When SiH4 (space group P21/c) is calculated with r²SCAN, the unit cell volume (Z = 4) is 276.6 Å³. When Zn7Pt(O2)8 (space group R-3) is calculated with r²SCAN, the unit cell volume (hexagonal axes) is 714.2 Å³, the number of atoms in the cell is 72 and the volume per atom is 9.920 Å³. We ran r²SCAN on MgPdTeO6 (space group P-31c) and found that its unit cell volume (18 atoms) is 202.0 Å³. When β-antimony tribromide is calculated with r2SCAN+rVV10, the unit cell volume (16 atoms) is 531.5 Å³. We ran PET-OMat-S (machine-learned potential) on Ca2Ni6CuAg3 (space group Imm2) and found that its unit cell volume (Z = 2) is 379.5 Å³ and its volume per atom is 15.81 Å³. We ran MACE-MPA-0 (machine-learned potential) on Mn4C3O (space group R-3m) and found that its unit cell volume (hexagonal axes) is 225.6 Å³, its number of formula units Z is 3 and its volume per atom is 9.399 Å³. When Y2Ag2Te3Se (space group P-3m1) is calculated with MACE-MPA-0 (machine-learned potential), the unit cell volume (16 atoms) is 449.8 Å³ and the volume per atom is 28.11 Å³. We ran vdW-DF on K4LiAg3Se4 (space group I-42m) and found that its unit cell volume is 662.1 Å³ and its number of atoms in the cell is 24. When MgBe2S3 (space group Cc) is calculated with PET-OMat-S (machine-learned potential), the unit cell volume is 408.2 Å³, the number of atoms in the cell is 24 and the volume per atom is 17.01 Å³. When Fe2CoNiPd4P4 (space group I-42m) is calculated with HSE06, the unit cell volume is 294.8 Å³ and the number of formula units Z is 2. We ran EAM (force field) on TaPt2Cu (space group Pmmm) and found that its unit cell volume (4 atoms) is 58.48 Å³. We ran GGA-PBE on FeNi2 (space group I4/mmm) and found that its unit cell volume is 66.94 Å³ and its number of formula units Z is 2. We ran HSE06 on Y6CrIn2N3 (space group C2/m) and found that its unit cell volume is 502.4 Å³ and its number of atoms in the cell is 24. When La2Cu2Tl (space group Cmmm) is calculated with GGA-PBE, the unit cell volume is 250.6 Å³, the number of formula units Z is 2 and the volume per atom is 25.06 Å³. When HfSn15Te16 (space group R-3m) is calculated with r2SCAN+rVV10, the unit cell volume (hexagonal axes, Z = 3) is 3008 Å³. When cubic cadmium(II) fluoride is calculated with RPBE, the unit cell volume is 174.0 Å³ and the number of formula units Z is 4. When Pb4BiSbBr2 (space group Imma) is calculated with SevenNet-l3i5 (machine-learned potential), the unit cell volume (Z = 4) is 1118 Å³. We ran r2SCAN+rVV10 on TaW2Ga (space group P4/mmm) and found that its unit cell volume is 64.07 Å³, its number of formula units Z is 1 and its volume per atom is 16.02 Å³. When NiIr5 (space group Cmmm) is calculated with GGA-PBEsol, the unit cell volume is 162.7 Å³ and the number of atoms in the cell is 12. When CdHgTe2 (space group P3m1) is calculated with SevenNet-0+D3(BJ) (machine-learned potential), the unit cell volume (4 atoms) is 140.2 Å³. We ran PET-OMat-S (machine-learned potential) on SrZnP (space group C2/m) and found that its unit cell volume is 289.5 Å³ and its number of formula units Z is 4. When CdSiN2 (space group I-42d) is calculated with r²SCAN, the unit cell volume (Z = 4) is 188.2 Å³ and the volume per atom is 11.76 Å³. When BaAlGe (space group P-6m2) is calculated with MACE-MPA-0 (machine-learned potential), the unit cell volume is 85.47 Å³ and the number of formula units Z is 1. When WC-type VN (space group P-6m2) is calculated with r²SCAN, the unit cell volume (2 atoms) is 17.05 Å³ and the volume per atom is 8.524 Å³.